DFT results

With r²SCAN, we obtain for MgSc₂O₄ (space group No. 55) a magnetization M of 0.0 μ_B/atom.
Calculations on barium zincate (BaZnO₂) (space group No. 63) with r²SCAN yield an εs of 17.
With r²SCAN, we obtain for Cu₂Si (space group No. 141) a Vzz at the Si nucleus of -0.32 ×10²¹ V/m² and an asymmetry parameter of the electric field gradient at Si of 0.74.
With r²SCAN, we obtain for SrBe₄ZrO₇ (space group No. 186) a bulk elastic modulus of 194 GPa.
With r2SCAN+D3(BJ), we obtain for HfPtSSe₃ (space group No. 156) (at 1.5 gigapascals) a lowest Γ-point phonon frequency excluding acoustic modes (imaginary reported as negative) of 28.87 cm^-1.
Calculations on Fr₂LiLuCl₆ (space group No. 225) with r2SCAN+rVV10 yield a Vzz at the Fr nucleus of 0.00 ×10²¹ V/m², a Vzz at the Li nucleus of 0.00 ×10²¹ V/m², a Vzz at the Lu nucleus of 0.00 ×10²¹ V/m², a Vzz at the Cl nucleus of 5.50 ×10²¹ V/m², an asymmetry parameter of the electric field gradient at Cl of 0.00 and a Cl quadrupolar coupling constant CQ (absolute value) of 10.9 MHz.
Calculations on V₄WRu (space group No. 65) ((001) plane strained biaxially by -2%) with GGA-PBEsol yield a lowest Γ-point phonon frequency excluding acoustic modes (imaginary reported as negative) of 184.1 cm^-1.
With r²SCAN, we obtain for BaTaAg (space group P21/m) a magnetization M of 0.0 μ_B/atom.